DFT results

Q: What does LDA give for orthorhombic germanium selenide?
A: The conventional cell volume (8 atoms) is 169.9 Å³.

Task: estimate the PBEsol result for wurtzite-derived cadmium germanium nitride.
Answer: conventional cell volume (16 atoms) 208.6 Å³

Task: estimate the MS-B86bl result for CdRhNiIn [F-43m].
Answer: cell volume (Z = 4) 252.5 Å³

Q: What does vdW-DF2 give for Sn₂In₂Te₅ (tin indium telluride) [P3̄m1]?
A: The unit cell volume (Z = 1) is 334.7 Å³.